First-principles data

formula	space group	case	functional	remark	result	experiment
Cs2RbCa2Cl7	I4/mmm	-	HSE06	-	calculated band gap 6.49 eV	-
Hf$_{2}$FeZn intermetallic	P4/mmm, no. 123	-	r²SCAN	-	absorption of a small sphere in water (400 to 700 nm) 12 μm²/μm³; absorption of a small sphere in water (700 to 1350 nm) 5.7 μm²/μm³	-
AuSeTe	P3m1, no. 156	-	r²SCAN+rVV10	-	mean Bader charge (Au) -0.11 e; mean Bader charge (Te) 0.36 e; mean Bader charge (Se) -0.26 e	-
chromium niobium selenide (CrNb$_{3}$Se$_{6}$)	P6$_{3}$22, no. 182	-	r²SCAN	-	mean Bader basin volume (Cr) 11.0 Å³; mean Bader basin volume (Nb) 14.5 Å³; mean Bader basin volume (Se) 24.8 Å³	-
strontium titanium nitride (SrTiN$_{2}$)	P4/nmm, no. 129	-	r²SCAN	-	highest mode slope 5.1 cm-1/GPa; highest mode Gruneisen parameter 0.80; least Gruneisen parameter of modes from 50 cm-1 0.62; bulk modulus 129 GPa	-
Ag$_{6}$ClF$_{7}$	R3, no. 146	-	r²SCAN	-	mean Bader basin volume (Ag) 17.5 Å³; mean Bader basin volume (Cl) 18.7 Å³; mean Bader basin volume (F) 13.2 Å³	-
C$_{14}$H$_{12}$F$_{2}$MnO$_{6}$	P2$_{1}$/c, no. 14	-	r²SCAN+rVV10	-	bulk modulus 21 GPa	-
Rh$_{4}$Pt$_{4}$Sn intermetallic	I4/mmm, no. 139	-	r²SCAN	-	permittivity at 633 nm (ε1) -16; permittivity at 633 nm (ε2) 25	-
La$_{2}$NiRhSn$_{4}$ intermetallic	Amm2, no. 38	-	r²SCAN	-	interband ε2 (0.5 eV) 45; interband ε2 (0.75 eV) 29; interband ε2 (1 eV) 19; interband ε2 (1.25 eV) 17; interband ε2 (1.5 eV) 18; interband ε2 (2 eV) 15	-
potassium barium selenide (K$_{8}$BaSe$_{6}$)	I$\bar{4}$2m, no. 121	-	r²SCAN+rVV10	-	mean Bader charge (K) 0.78 e; mean Bader charge (Ba) 1.37 e; mean Bader charge (Se) -1.26 e	-
Pd2Si	I4/mmm	-	r²SCAN	-	shear modulus 45.0 GPa; Young's modulus 124 GPa; Poisson ratio 0.38; density 8.71 g/cm³; hydrostatic bulk modulus 173 GPa; universal anisotropy index 0.79	Pd2Si (hexagonal, large cell, P-62m): density 9.46 g/cm³
yttrium manganese germanide (YMnGe$_{3}$)	P6$_{3}$/mmc, no. 194	-	r²SCAN	-	mean interband ε2 from 800 to 2500 nm 39	-
C$_{3}$Ge$_{5}$	Cm, no. 8	-1% biaxial strain in the (001) plane	optB88-vdW	-	calculated band gap 0.00 eV	-
spinel cadmium thioaluminate	-	-	r²SCAN	-	energy above hull 23 meV/atom; cohesive energy 4.01 eV/atom; density 3.58 g/cm³	density 3.65 g/cm³ (spinel, high-pressure phase, made at 4.5 GPa and 400 C, X-ray density)
Sc2Cu3Al5	Cmc21	-	r²SCAN	-	mean Bader charge (Sc) 1.50 e; mean Bader charge (Cu) -2.62 e; mean Bader charge (Al) 0.97 e	-
La$_{3}$ZrIn$_{12}$ intermetallic	P4/mmm, no. 123	-	r²SCAN	-	mean Bader charge (La) 1.22 e; mean Bader charge (Zr) 1.13 e; mean Bader charge (In) -0.40 e	-
orthorhombic bismuth metasilicate	Cmc2$_{1}$, no. 36	-	DD-RSH-CAM with spin-orbit coupling	-	calculated band gap 4.67 eV	-
silver cadmium phosphide (Ag$_{2}$Cd$_{3}$P$_{10}$)	R3m, no. 160	carbon at the phosphorus position, site 3a at 0 0 0.53, in the growth that favours it most	r²SCAN with HSE06 band edges	-	formation energy with Fermi level at valence band top (charge +1) 2.46 eV; formation energy with Fermi level at valence band top (charge 0) 2.40 eV; formation energy with Fermi level at valence band top (charge -1) 2.59 eV	-
ClFeO$_{3}$Sr$_{2}$	P4/nmm, no. 129	-	rev-vdW-DF2	-	calculated band gap 0.00 eV	-
silver hexafluorotitanate	P4$_{2}$/mnm, no. 136	-	r²SCAN	-	field gradient Vzz (Ag) -2.24 ×10²¹ V/m²; field gradient's asymmetry (Ag) 0.73; field gradient Vzz (Ti) 1.15 ×10²¹ V/m²; field gradient's asymmetry (Ti) 0.24; quadrupole coupling size (Ti) 6.87 MHz; highest NQR line (Ti) 1.46 MHz	-
SrCaAl$_{4}$ intermetallic	F$\bar{4}$3m, no. 216	(211) slab	r²SCAN	-	surface energy 0.93 J/m²	-
indium disilicate	Fd$\bar{3}$m, no. 227	at 15 GPa	PBEsol	-	hole mass (harmonic mean over directions) 1.529 m_e	-
potassium silver vanadium selenide (K$_{2}$AgVSe$_{4}$)	Fddd, no. 70	tellurium at the selenium position, 1 in 16	HISS	-	calculated widest gap near the Fermi level 2.267 eV; calculated gap between filled and empty levels 2.267 eV	-
Hf$_{4}$PSe$_{5}$	C2/m, no. 12	-	r²SCAN	-	states at the Fermi level per eV per atom of its element (Hf 5d) 0.52; states at the Fermi level per eV per atom of its element (P 3p) 0.034; states at the Fermi level per eV per atom of its element (Se 4p) 0.11	-
Sr$_{2}$AgAu$_{2}$ intermetallic	Immm, no. 71	-	r²SCAN	-	electrons per atom (filled shells, Ag 4d) 9.9; band centre from the Fermi level (filled shells, Ag 4d) -4.71 eV; electrons per atom (filled shells, Au 5d) 9.8; band centre from the Fermi level (filled shells, Au 5d) -4.61 eV	-
Ga$_{2}$SeTe	P6$_{3}$mc, no. 186	-1.6% biaxial strain in the (0001) plane	PET-OMat-S+D3(BJ) (machine-learned potential)	-	volume 26.6 Å³ per atom	-
copper magnesium indium selenide (CuMg$_{2}$InSe$_{4}$)	Cm, no. 8	-	r²SCAN	-	bulk modulus 53 GPa	-
yttrium selenide (Y$_{5}$Se$_{6}$)	C2/m, no. 12	-	r²SCAN+rVV10	-	permittivity at 633 nm (ε1) -0.07; permittivity at 633 nm (ε2) 1.2	-
Y$_{6}$Sc$_{2}$Al intermetallic	P4$_{2}$/mnm, no. 136	-	r²SCAN	-	net moment 0.00 μB per atom	-
hafnium titanium phosphide (Hf$_{3}$TiP$_{4}$)	P3m1, no. 156	-	LDA	-	density of states within about 0.2 eV of the Fermi level 0.270 states/eV per atom	-
VPd3	Pm-3m	-	WC	doubtful	mean Fermi velocity 2.087 10⁵ m/s	-
rubidium potassium mercury oxide (RbKHgO$_{2}$)	I4mm, no. 107	-	r²SCAN	-	energy above hull 10 meV/atom; cohesive energy 2.71 eV/atom; density 5.18 g/cm³; formation energy with spin-orbit coupling -1.181 eV/atom	-